Calculated properties

DFT (r2SCAN) predicts that NaAlF4 (space group P21/c) has an ε∞ of 1.86, a frequency of the lowest-lying optical mode of 60 cm-1, a maximum phonon frequency ω_max at Γ (with NAC) of 824 cm-1 and a dielectric factor 1/ε∞ − 1/ε0 in the Fröhlich coupling of 0.382.